First-principles data

LaCu2Si3 [P6/mmm] / optB86b-vdW / cell volume (6 atoms): 97.22 Å³
Sc$_3$Zr$_2$Co$_2$ [#12] / r2SCAN / cell volume (Z = 2): 274.3 Å³ / volume per atom: 19.59 Å³
In$_2$Al$_2$AsP$_3$ [#115] / PBEsol / cell volume: 187.5 Å³ / number of formula units Z: 1
Ca$_6$Cu$_2$AuBi$_3$ [#71] / PBEsol / cell volume (24 atoms): 619.3 Å³ / volume per atom: 25.80 Å³
CuAuMg6Zn4 [Imm2] / r2SCAN / cell volume (Z = 2): 408.7 Å³
TaZr$_2$W$_2$Mo [#38] / HSE06 / cell volume (Z = 2): 215.1 Å³ / volume per atom: 17.93 Å³
Sc$_{16}$W$_{15}$MoN$_{48}$ [#146] / r2SCANh / cell volume (hexagonal axes): 2762 Å³ / number of formula units Z: 3
Na$_6$S$_2$HCl [#5] / PBEsol / cell volume: 508.6 Å³ / number of formula units Z: 2
CdSnO3 [C2/m] / MACE-MPA-0 (machine-learned potential) / cell volume: 289.7 Å³ / number of atoms in the cell: 20 / volume per atom: 14.48 Å³
Ti2CoB6 [Pmma] / r2SCAN / cell volume: 147.8 Å³ / number of atoms in the cell: 18 / volume per atom: 8.210 Å³
MoCuAl$_4$ [#123] / PBEsol / cell volume: 101.3 Å³ / number of formula units Z: 1 / volume per atom: 16.88 Å³
AgBiSe2 [P3m1] / PBEsol / cell volume (Z = 1): 121.3 Å³
MgIrZn [Amm2] / PET-MAD-S 1.6 (machine-learned potential) / cell volume (12 atoms): 175.1 Å³
KAlTi$_2$O$_6$ [#123] / r2SCAN / cell volume (Z = 1): 111.7 Å³
LiSn$_2$ [#123] / r2SCAN / cell volume (3 atoms): 69.09 Å³
Ca$_2$LaInS$_4$ [#10] / PET-OMat-S+D3(BJ) (machine-learned potential) / cell volume (8 atoms): 197.3 Å³
CaB$_2$SnO$_6$ [#148] / optB88-vdW / cell volume (hexagonal axes): 338.8 Å³ / number of atoms in the cell: 30 / volume per atom: 11.29 Å³
Y4Co3MnO14 [R-3m] / r2SCANh / cell volume (hexagonal axes): 707.5 Å³ / number of atoms in the cell: 66 / volume per atom: 10.72 Å³
In [#166] / r2SCAN / cell volume (hexagonal axes): 78.93 Å³ / number of atoms in the cell: 3
Ba$_3$Pd$_3$In$_8$ [#71] / r2SCAN / cell volume: 755.2 Å³ / number of atoms in the cell: 28
BaBiPtO6 [P312] / r2SCAN / cell volume: 148.1 Å³ / number of formula units Z: 1
NaCd$_4$Bi$_3$ [#123] / r2SCAN / cell volume: 251.4 Å³ / number of formula units Z: 1
La$_2$LuAl$_3$O$_9$ [#164] / r2SCAN / cell volume: 157.6 Å³ / number of atoms in the cell: 15
Au5Bi [R32] / vdW-DF2 / cell volume (hexagonal axes, Z = 3): 403.0 Å³
pyrochlore Y2Hf2O7 [Fd-3m] / PBEsol / cell volume: 1127 Å³ / number of formula units Z: 8 / volume per atom: 12.81 Å³
Ti$_2$Te$_2$O$_5$F$_5$ [#11] / r2SCAN+U+rVV10 / cell volume: 782.9 Å³ / number of atoms in the cell: 56
Pb$_3$HgSTe$_3$ [#6] / PET-OMAD-S (machine-learned potential) / cell volume (8 atoms): 292.2 Å³ / volume per atom: 36.52 Å³
Ge2SSeSn2Te2 [Pm, #6] / r2SCAN+rVV10 / cell volume: 217.5 Å³ / number of formula units Z: 1
Ba$_3$Pb$_5$O$_8$ [#107] / r2SCAN+D3(BJ) / cell volume (Z = 2): 626.2 Å³ / volume per atom: 19.57 Å³
GaAlAs$_2$ [#26] / PBEsol / cell volume (8 atoms): 183.9 Å³
Cs2TiGe3O9 [P-6c2] / r2SCAN+rVV10 / cell volume: 455.4 Å³ / number of atoms in the cell: 30 / volume per atom: 15.18 Å³
PbZnSSe [#160] / PET-OMAD-S (machine-learned potential) / cell volume (hexagonal axes): 323.5 Å³ / number of formula units Z: 3 / volume per atom: 26.96 Å³